First-principles data

## K2NiPd2O6 (C2/m)
r²SCAN+U results
hull distance: 0.0 meV per atom
ρ: 5.02 g/cm³

## GdRu4B4 (I41/acd)
DFT-r2SCAN results
B 2p orbital occupancy per atom: 2.4
normalized first moment of the occupied B 2p projected density of states about EF: -4.18 eV